{"formula": "Rb₂Ni₂UTe₄", "sg": "P1̄, No. 2", "xc": "HSE06 hybrid DFT", "calculated electronic band gap [eV]": 1.29}
{"formula": "HfTiRuIr", "sg": "F4̄3m, No. 216", "xc": "r2SCAN meta-GGA", "remark": "metallic, and in good metals electrons carry most of the heat", "Pugh's ratio B/G": 5.70, "longitudinal sound velocity [km/s]": 4.43, "shear-wave speed c_s [km/s]": 1.67, "Debye-averaged speed of sound [km/s]": 1.90, "Debye temperature T_D [K]": 224, "amorphous limit of the lattice thermal conductivity [W/m-K]": 0.68}
{"formula": "Ni₂PtAl", "sg": "P4/mmm, No. 123", "xc": "r2SCAN meta-GGA", "width of the energy range where the principal components of Re ε differ in sign [eV]": 0.00, "average interband dielectric loss factor ε″ over the 800–2500 nm band": 41}
{"formula": "InGa3N4", "sg": "Pmn21", "xc": "an independent-particle absorption spectrum (r²SCAN, shifted to G0W0's gap)", "optical absorption edge taken at α = 1 μm⁻¹ [eV]": 2.56, "calculated blueshift of the optical absorption onset from the electronic band gap [eV]": 0.04, "birefringence (λ = 589 nm)": 0.029, "real refractive index (589 nm)": 2.41}
{"formula": "LiIn₂RuO₆", "sg": "R3, No. 146", "xc": "HSE06 hybrid DFT", "calculated electronic band gap [eV]": 2.51}
{"formula": "C₁₀H₁₂N₂O₇", "sg": "P1, No. 1", "xc": "r²SCAN+rVV10", "E above hull [meV/atom]": 173, "atomisation energy per atom [eV/atom]": 4.90, "calculated density [g cm⁻³]": 1.67}
{"formula": "Y₃ScAl₈", "sg": "R3m, No. 160", "xc": "r2SCAN meta-GGA", "occupation n_4d per Y atom": 2.2, "normalized first moment of the occupied Y 4d projected density of states about E_F [eV]": -1.85, "occupation n_3d per Sc atom": 1.8, "normalized first moment of the occupied Sc 3d projected density of states about E_F [eV]": -1.32, "occupation n_3p per Al atom": 2.3, "normalized first moment of the occupied Al 3p projected density of states about E_F [eV]": -3.14}
{"formula": "C₂₆H₂₂CuN₄O₁₀", "sg": "P1̄, No. 2", "xc": "r²SCAN+rVV10", "spontaneous magnetization [T]": 0.019}
{"formula": "NiCl₂·4H₂O", "sg": "P2₁/c, No. 14", "xc": "HSE06 hybrid DFT", "calculated E_g (direct) [eV]": 5.60}
{"formula": "Im-3m K(110) on P3221 SiO2(10-10)", "xc": "r²SCAN+rVV10 with HSE06 band edges", "remark": "this method failed a lab check: a barrier's change between two metals on one substrate", "Schottky barrier height for electrons [eV]": 3.13, "Schottky barrier height for holes [eV]": 4.74}
{"formula": "CuAl5", "sg": "P2/m", "xc": "DFT-LDA", "electronic density of states near the Fermi level (within about 0.2 eV) [states/eV per atom]": 0.375}
{"formula": "TaIrO₄", "sg": "C2/m, No. 12", "case": "v_Ta⁰, simulation box of 48 atoms", "xc": "DFT-LDA", "remark": "doubtful: the moment doesn't fit the electron count, so bands are partly filled on this k-mesh", "cell spin magnetic moment [μ_B]": 2.273, "maximum atom-resolved spin moment [μ_B]": 0.790}
{"formula": "LaZr4Zn5", "sg": "P4/mmm", "xc": "r2SCAN meta-GGA", "orbital-resolved DOS at E_F for La 5d (eV⁻¹ per La atom)": 1.37, "orbital-resolved DOS at E_F for La 4f (eV⁻¹ per La atom)": 0.15, "orbital-resolved DOS at E_F for Zr 4d (eV⁻¹ per Zr atom)": 0.56, "orbital-resolved DOS at E_F for Zn 3d (eV⁻¹ per Zn atom)": 0.010}
{"formula": "Cs₂Pt₃US₆", "sg": "Fmmm, No. 69", "xc": "r²SCAN+rVV10 shifted to the HSE06 gap", "refractive index at 589 nm for light polarized along a": 2.79, "refractive index along the b axis at 589 nm": 2.39, "refractive index at 589 nm for light polarized along c": 2.80}
{"formula": "BaSbAs", "sg": "P2₁/m, No. 11", "case": "(010) surface, film thickness 8.5 Å", "xc": "r2SCAN meta-GGA", "remark": "doubtful", "electronic density of states near the Fermi level (within about 0.2 eV) [states/eV per atom]": 0.422}
{"formula": "ZnAlAsS", "sg": "R3m, No. 160", "case": "v_Zn", "xc": "DD-RSH-CAM", "remark": "further charges may be stable", "(−1/−2) charge transition level above the VBM [eV]": 1.12, "(−1/−2) charge transition level below the CBM [eV]": 1.53}